Computed values

Within r2SCAN+rVV10, Th₅CdAs₄ (I4/m, no. 87) is found to have a shear modulus of 45 GPa and a Young's modulus of 116 GPa.

FeCo2NiN (P4/mmm) was studied in DFT-r2SCAN, where its shear modulus equals 106 GPa, its Young's modulus equals 273 GPa, its Poisson ratio equals 0.29, its density equals 7.93 g/cm³, its hydrostatic bulk modulus equals 215 GPa and its universal anisotropy index equals 0.53.

MgZnPdF6 (P-31c) was studied in DFT-r2SCAN, where its shear modulus equals 37.3 GPa, its Young's modulus equals 99.3 GPa, its Poisson ratio equals 0.33, its density equals 4.77 g/cm³, its hydrostatic bulk modulus equals 94.7 GPa and its universal anisotropy index equals 0.90.

pyrite-type RhO₂ was studied in DFT-r2SCAN, where its shear modulus equals 149 GPa, its Young's modulus equals 382 GPa, its Poisson ratio equals 0.28, its density equals 7.89 g/cm³, its hydrostatic bulk modulus equals 286 GPa and its universal anisotropy index equals 0.03. Experiment gives RhO2 (P42/mnm) a density of 7.2 g/cm³.